Task: estimate the DFT-r2SCAN result for rhombohedral Rb2Pt(IO3)6 [R-3].
Answer: formation energy -0.59 eV atom⁻¹

Task: estimate the DFT-PBEsol result for orthorhombic Si2CN4 [Aea2] (biaxial ε∥ = +1%, (001) plane).
Answer: average volume per atom 13.5 Å³ per atom